Simulation summary

Ag2SiAs2 (I-42d) by HSE06 with spin-orbit coupling => calculated band gap 0.55 eV